Simulation summary

Crystal & Symmetry & System & Theory & Remark & Result \\
\hline
F7 In3 Se1 & #156 & - & r²SCAN+rVV10 & - & average electron effective mass 0.56 m_0 \\
C5H6N6S4 & P-1 & - & r²SCAN+rVV10 & - & electron density-of-states effective mass 4.8 m_0; effective density of states in the conduction band at room temperature 2.6e+20 per cm³; energy separation to the next conduction band 0.08 eV; effective mass of holes 7.0 m_0; m*_DOS,h 5.9 m_0; effective DOS N_v (T = 300 K) 3.6e+20 per cm³ \\
Bi1 La1 S3 & #14 & - & r2SCAN & - & net magnetic moment μ 0.0 μB per atom \\
Cl6 Na1 Tl3 & #14 & - & r²SCAN+rVV10 & - & average electron effective mass 1.30 m_0 \\
Cu3 La1 P2 & #12 & - & r2SCAN & - & solar absorptance α_s (opaque) 53 %; daylight transmission at 10 nm thickness 26 %; hyperbolic spectral bandwidth Δ(ħω) 0.00 eV; average interband ε₂ between 800 and 2500 nm 19 \\
triplite lithium copper fluorosulfate & - & - & r2SCAN & - & distance to the convex hull 4 meV/atom; E_coh 4.29 eV per atom; crystal density 3.52 g cm⁻³ \\
Ac2AuP2O & C2/m & - & HSE06 & - & computed direct band gap 0.51 eV; computed band gap with SOC 0.40 eV; computed lowest direct energy gap with spin–orbit effects 0.54 eV \\
lithium ytterbium sulfide & #166 & tellurium-for-sulfur substitution (TeS), sublattice concentration 1/14 & r2SCAN & - & lattice parameter a 3.892 angstrom; lattice constant c 18.51 angstrom; average distance from the impurity site to the 6 nearest atoms 2.961 angstrom; lattice volume change on a per-atom basis 3.015 % \\
Be2 Hg2 Se1 Te3 & #156 & - & MACE-MPA-0 (machine-learned potential) & - & ΔH_f -0.2 eV per atom \\
LuS(100) grown on SiC(100) [F-43m] & - & - & r²SCAN+rVV10 & - & shortest film–substrate distance 2.14 angstrom \\
La3Pd2Zn4 & C2/m & - & r2SCAN & - & volume 23 Å3/atom \\
Ba1 C4 Fe3 O12 & #146 & - & r²SCAN+U & - & crystal density 3.99 g cm⁻³ \\
Cl2 H3 Rb5 (100) & #12 & 18.7 Å thin film & HSE06 & - & surface electron affinity χ 0.6 eV \\
Al4 O15 Sr6 Y2 & #5 & strontium-on-yttrium antisite (SrY) & r²SCAN with HSE06 band edges & further charges may be stable & unpaired electron count at charge +1 0.00; unpaired electron count at charge 0 1; unpaired electron count at charge -1 0.00 \\
amorphous As12Se28Te60 & - & - & r²SCAN+rVV10 & a learned potential made the glass & Young's modulus (Y) 17.9 GPa; ⟨CN⟩ 2.24; formation energy 0.0859 eV per atom \\
Se1 Sn1 Te1 Tl2 & #11 & using the K2SnSeTe cell parameters & HSE06 & - & n(589 nm) 3.796; extinction coefficient at 589 nm 0.875; n(193 nm) 0.934; extinction coefficient at 193 nm 1.687 \\